Simulation summary

Crystal	Space group	Theory	Result
C6H8N4O6S2	C2/c, #15	r2SCAN+rVV10 shifted to the HSE06 gap	refractive index n at 36° from [100] (λ = 589 nm) 1.57; n at 589 nm along the indicatrix axis 27° from the crystallographic c axis 1.84; index of refraction along b at a wavelength of 589 nm 1.87
B2 Be2 O6 Pb1	P-1, #2	r2SCAN shifted to the HSE06 gap + SOC	n at 589 nm along the indicatrix axis 46° from the crystallographic c axis 1.85; n(589 nm) at 52° from the b axis 1.88; refractive index n at 39° from [100] (λ = 589 nm) 1.90
C8H8Cu2N8	P2_1/c, #14	r2SCAN+rVV10 shifted to the HSE06 gap	refractive index n at 30° from [100] (λ = 589 nm) 1.74; index of refraction along b at a wavelength of 589 nm 1.82; n at 589 nm along the indicatrix axis 59° from the crystallographic c axis 1.83
C34H42Si4	P-1, #2	r2SCAN+rVV10 shifted to the HSE06 gap	n(589 nm) at 50° from the b axis 1.52; n at 589 nm along the indicatrix axis 36° from the crystallographic c axis 2.06; refractive index n at 38° from [100] (λ = 589 nm) 2.45
Se5 Y2 Zr1	Cmcm, #63	r2SCAN+rVV10 shifted to the HSE06 gap	index of refraction for a-polarized light (589 nm) 2.94; index of refraction along b at a wavelength of 589 nm 2.99; c-axis refractive index at 589 nm 3.28
C2H9Cl2N5	P2_1/c, #14	r2SCAN+rVV10 shifted to the HSE06 gap	n at 589 nm along the indicatrix axis 27° from the crystallographic c axis 1.61; index of refraction along b at a wavelength of 589 nm 1.79; refractive index n at 34° from [100] (λ = 589 nm) 1.81
C19H16ClNO3	P2_1, #4	r2SCAN+rVV10 shifted to the HSE06 gap	n at 589 nm along the indicatrix axis 37° from the crystallographic c axis 1.78; refractive index n at 13° from [100] (λ = 589 nm) 1.92; index of refraction along b at a wavelength of 589 nm 1.99
Cs2CeTb2Se6	C2/m	r2SCAN+rVV10 shifted to the HSE06 gap	refractive index at 589 nm normal to the ab plane 2.28; index of refraction for a-polarized light (589 nm) 2.70; index of refraction along b at a wavelength of 589 nm 2.71